{"compound": "cubic Na3Sb", "space_group": "Fm-3m", "system": "holes", "method": "r²SCAN + SOC", "remark": "The undoped crystal's own electrons and holes change the coefficient by 10 μV/K or more up to 10¹⁸ per cm³ at 900 K, and the second set's often at heavier doping and lower temperature too. Those values hang on the gap, and on giving electrons and holes the same relaxation time. r2SCAN usually makes a gap too narrow. HSE06 gives these bands a gap of 0.96 eV", "highest power factor over relaxation time (with a coefficient of at least 100 microvolt per K, 300 K) [×10¹⁰ W/(m K² s)]": 9.7}
{"compound": "trigonal Cs2PdC2", "space_group": "P-3m1", "system": "free carriers (electrons)", "method": "HSE06 + SOC", "highest power factor over relaxation time (300 K) [×10¹⁰ W/(m K² s)]": 21, "highest power factor over relaxation time (600 K) [×10¹⁰ W/(m K² s)]": 49, "highest power factor over relaxation time (900 K) [×10¹⁰ W/(m K² s)]": 70}
{"compound": "Rb2TiSi3O9", "space_group": "P63/m", "system": "holes", "method": "r²SCAN + SOC", "highest power factor over relaxation time (300 K) [×10¹⁰ W/(m K² s)]": 16, "highest power factor over relaxation time (600 K) [×10¹⁰ W/(m K² s)]": 25, "highest power factor over relaxation time (900 K) [×10¹⁰ W/(m K² s)]": 28}
{"compound": "orthorhombic Ba4YSbO8", "space_group": "Cmmm", "system": "mobile holes (h⁺)", "method": "r²SCAN + SOC", "remark": "The holes are so heavy that they may hop rather than move in bands, which the calculation assumes", "highest power factor over relaxation time (300 K) [×10¹⁰ W/(m K² s)]": 6.6, "highest power factor over relaxation time (600 K) [×10¹⁰ W/(m K² s)]": 6.6, "highest power factor over relaxation time (900 K) [×10¹⁰ W/(m K² s)]": 9.1}
{"compound": "tetragonal Zn3BeS4", "space_group": "I-42m", "system": "mobile holes (h⁺)", "method": "r²SCAN + SOC", "highest power factor over relaxation time (300 K) [×10¹⁰ W/(m K² s)]": 18, "highest power factor over relaxation time (600 K) [×10¹⁰ W/(m K² s)]": 50, "highest power factor over relaxation time (900 K) [×10¹⁰ W/(m K² s)]": 86}
{"compound": "monoclinic MgZn2Te3", "space_group": "Cc", "system": "free carriers (electrons)", "method": "HSE06 + SOC", "highest power factor over relaxation time (300 K) [×10¹⁰ W/(m K² s)]": 8.0, "highest power factor over relaxation time (600 K) [×10¹⁰ W/(m K² s)]": 27, "highest power factor over relaxation time (900 K) [×10¹⁰ W/(m K² s)]": 54}
{"compound": "Ba2Ag2ZnO2Se2", "space_group": "Cmce", "system": "electrons", "method": "r²SCAN + SOC", "highest power factor over relaxation time (300 K) [×10¹⁰ W/(m K² s)]": 2.1, "highest power factor over relaxation time (600 K) [×10¹⁰ W/(m K² s)]": 5.7, "highest power factor over relaxation time (900 K) [×10¹⁰ W/(m K² s)]": 9.7}
{"compound": "orthorhombic MgNb2O4", "space_group": "Pbcm", "system": "mobile holes (h⁺)", "method": "r²SCAN + SOC", "highest power factor over relaxation time (300 K) [×10¹⁰ W/(m K² s)]": 3.5, "highest power factor over relaxation time (600 K) [×10¹⁰ W/(m K² s)]": 9.8, "highest power factor over relaxation time (900 K) [×10¹⁰ W/(m K² s)]": 18}
{"compound": "monoclinic Ca3Si2P4", "space_group": "P2_1/c", "system": "mobile holes (h⁺)", "method": "r²SCAN + SOC", "remark": "The undoped crystal's own electrons and holes change the coefficient by 10 μV/K or more up to 10¹⁸ per cm³ at 900 K, and the second set's often at heavier doping and lower temperature too. Those values hang on the gap, and on giving electrons and holes the same relaxation time. r2SCAN usually makes a gap too narrow. HSE06 gives these bands a gap of 1.52 eV", "highest power factor over relaxation time (300 K) [×10¹⁰ W/(m K² s)]": 3.6, "highest power factor over relaxation time (600 K) [×10¹⁰ W/(m K² s)]": 8.3, "highest power factor over relaxation time (900 K) [×10¹⁰ W/(m K² s)]": 14}
{"compound": "wurtzite CdS", "system": "mobile holes (h⁺)", "method": "HSE06 + SOC", "highest power factor over relaxation time (300 K) [×10¹⁰ W/(m K² s)]": 11, "highest power factor over relaxation time (600 K) [×10¹⁰ W/(m K² s)]": 33, "highest power factor over relaxation time (900 K) [×10¹⁰ W/(m K² s)]": 58}
{"compound": "beta-GaSe", "space_group": "P63/mmc", "system": "holes", "method": "r²SCAN + SOC", "highest power factor over relaxation time (300 K) [×10¹⁰ W/(m K² s)]": 5.3, "highest power factor over relaxation time (600 K) [×10¹⁰ W/(m K² s)]": 13, "highest power factor over relaxation time (900 K) [×10¹⁰ W/(m K² s)]": 21}
{"compound": "monoclinic Tc2P3", "space_group": "C2/m", "system": "mobile holes (h⁺)", "method": "HSE06 + SOC", "highest power factor over relaxation time (300 K) [×10¹⁰ W/(m K² s)]": 0.068, "highest power factor over relaxation time (600 K) [×10¹⁰ W/(m K² s)]": 0.30, "highest power factor over relaxation time (900 K) [×10¹⁰ W/(m K² s)]": 0.70}
{"compound": "Ag2ZnSnTe3S", "space_group": "Cm", "system": "electrons", "method": "r²SCAN + SOC", "remark": "The undoped crystal's own electrons and holes change the coefficient by 10 μV/K or more up to 10¹⁸ per cm³ at 300 K, up to 10¹⁹ at 600 K and up to 10²⁰ at 900 K, and the second set's often at heavier doping and lower temperature too. Those values hang on the gap, and on giving electrons and holes the same relaxation time. r2SCAN usually makes a gap too narrow. HSE06 gives these bands a gap of 0.39 eV", "highest power factor over relaxation time (with a coefficient of at least 100 microvolt per K, 300 K) [×10¹⁰ W/(m K² s)]": 2.8, "highest power factor over relaxation time (with a coefficient of at least 100 microvolt per K, 600 K) [×10¹⁰ W/(m K² s)]": 12}
{"compound": "monoclinic CaMg3Si4O12", "space_group": "C2", "system": "free carriers (electrons)", "method": "HSE06 + SOC", "highest power factor over relaxation time (300 K) [×10¹⁰ W/(m K² s)]": 2.8, "highest power factor over relaxation time (600 K) [×10¹⁰ W/(m K² s)]": 7.8, "highest power factor over relaxation time (900 K) [×10¹⁰ W/(m K² s)]": 14}
{"compound": "trigonal Rb2PtF6", "space_group": "P-3m1", "system": "mobile holes (h⁺)", "method": "r²SCAN + SOC", "remark": "The holes are so heavy that they may hop rather than move in bands, which the calculation assumes", "highest power factor over relaxation time (300 K) [×10¹⁰ W/(m K² s)]": 2.6, "highest power factor over relaxation time (600 K) [×10¹⁰ W/(m K² s)]": 1.5, "highest power factor over relaxation time (900 K) [×10¹⁰ W/(m K² s)]": 1.0}
{"compound": "tetragonal In2GeTe4", "space_group": "I-42m", "system": "mobile holes (h⁺)", "method": "HSE06 + SOC", "highest power factor over relaxation time (300 K) [×10¹⁰ W/(m K² s)]": 15, "highest power factor over relaxation time (600 K) [×10¹⁰ W/(m K² s)]": 33, "highest power factor over relaxation time (900 K) [×10¹⁰ W/(m K² s)]": 48}
{"compound": "tetragonal In2GeTe", "space_group": "I-42d", "system": "mobile holes (h⁺)", "method": "HSE06 + SOC", "highest power factor over relaxation time (300 K) [×10¹⁰ W/(m K² s)]": 5.5, "highest power factor over relaxation time (600 K) [×10¹⁰ W/(m K² s)]": 20, "highest power factor over relaxation time (900 K) [×10¹⁰ W/(m K² s)]": 39}
{"compound": "Li2BaMg2Ge2", "space_group": "R-3m", "system": "electrons", "method": "HSE06 + SOC", "highest power factor over relaxation time (with a coefficient of at least 100 microvolt per K, 600 K) [×10¹⁰ W/(m K² s)]": 24, "highest power factor over relaxation time (with a coefficient of at least 100 microvolt per K, 900 K) [×10¹⁰ W/(m K² s)]": 41}
{"compound": "monoclinic K2Cd2O3", "space_group": "P2_1/c", "system": "mobile holes (h⁺)", "method": "r²SCAN + SOC", "remark": "The undoped crystal's own electrons and holes change the coefficient by 10 μV/K or more up to 10¹⁸ per cm³ at 900 K, and the second set's often at heavier doping and lower temperature too. Those values hang on the gap, and on giving electrons and holes the same relaxation time. r2SCAN usually makes a gap too narrow. HSE06 gives these bands a gap of 1.93 eV", "highest power factor over relaxation time (300 K) [×10¹⁰ W/(m K² s)]": 11, "highest power factor over relaxation time (600 K) [×10¹⁰ W/(m K² s)]": 20, "highest power factor over relaxation time (900 K) [×10¹⁰ W/(m K² s)]": 23}
{"compound": "MgB9N", "space_group": "R-3m", "system": "electrons", "method": "HSE06 + SOC", "highest power factor over relaxation time (300 K) [×10¹⁰ W/(m K² s)]": 9.8, "highest power factor over relaxation time (600 K) [×10¹⁰ W/(m K² s)]": 33, "highest power factor over relaxation time (900 K) [×10¹⁰ W/(m K² s)]": 64}
{"compound": "Ba4TeSe3", "space_group": "Pmmm", "system": "holes", "method": "r²SCAN + SOC", "highest power factor over relaxation time (with a coefficient of at least 100 microvolt per K, 300 K) [×10¹⁰ W/(m K² s)]": 10}
{"compound": "orthorhombic Ca2MgBi2", "space_group": "Cmc2_1", "system": "mobile holes (h⁺)", "method": "r²SCAN + SOC", "remark": "The undoped crystal's own electrons and holes change the coefficient by 10 μV/K or more up to 10¹⁸ per cm³ at 300 K, up to 10¹⁹ at 600 K and up to 10¹⁹ at 900 K, and the second set's often at heavier doping and lower temperature too. Those values, of which some even have their sign reversed, hang on the gap, and on giving electrons and holes the same relaxation time. r2SCAN usually makes a gap too narrow. HSE06 gives these bands a gap of 0.20 eV", "highest power factor over relaxation time (300 K) [×10¹⁰ W/(m K² s)]": 2.1, "highest power factor over relaxation time (600 K) [×10¹⁰ W/(m K² s)]": 7.3, "highest power factor over relaxation time (900 K) [×10¹⁰ W/(m K² s)]": 14}
{"compound": "hexagonal TiS", "space_group": "P-6m2", "system": "free carriers (electrons)", "method": "r²SCAN + SOC", "remark": "The undoped crystal's own electrons and holes change the coefficient by 10 μV/K or more up to 10²¹ per cm³ at 300 K, up to 10²¹ at 600 K and up to 10²¹ at 900 K, and the second set's often at heavier doping and lower temperature too. Those values, of which some even have their sign reversed, hang on the overlap, and on giving electrons and holes the same relaxation time. r2SCAN can close a real gap. HSE06 gives these bands no gap", "highest power factor over relaxation time (300 K) [×10¹⁰ W/(m K² s)]": 0.042, "highest power factor over relaxation time (600 K) [×10¹⁰ W/(m K² s)]": 0.78, "highest power factor over relaxation time (900 K) [×10¹⁰ W/(m K² s)]": 2.3}
{"compound": "C12H18BaN8O10", "space_group": "C2", "system": "electrons", "method": "HSE06 + SOC", "remark": "The electrons are so heavy that they may hop rather than move in bands, which the calculation assumes", "highest power factor over relaxation time (300 K) [×10¹⁰ W/(m K² s)]": 6.2, "highest power factor over relaxation time (600 K) [×10¹⁰ W/(m K² s)]": 8.5, "highest power factor over relaxation time (900 K) [×10¹⁰ W/(m K² s)]": 8.2}